compound & space group & case & theory & calculated energy band gap [eV] & lab value \\
\hline
potassium bifluoride (KHF₂) & Cmc2₁, #36 & - & HSE06 hybrid DFT & 9.1 & - \\
Cs2TeSe3 & Cm & - & HSE06 hybrid DFT & 2.6 & - \\
CdSnF6 & R-3 & - & PBE0 & 6.7 & - \\
zinc-blende indium phosphide & - & - & DFT-LDA & 0.4 & band gap 1.35 eV (sphalerite, at Γ) \\
cristobalite-type boron phosphate & I-4, #82 & pressure: 8 GPa & DFT (PBEsol) & 7.7 & - \\
cubic cesium germanium chloride & Pm-3m, #221 & - & DD-r²SCANH with spin-orbit coupling & 1.3 & - \\
Dion–Jacobson CsBa₂Ta₃O₁₀ & - & - & HSE06 hybrid DFT & 3.4 & - \\
NaSbP₂Se₆ & P2₁, #4 & - & G0W0 with spin-orbit coupling & 2.5 & - \\